Calculated properties

Compound  Space group  Method  Cell volume [Å³]  Number of formula units Z
Be2Si2As3P  C2, #5  r²SCAN+rVV10  291.4  2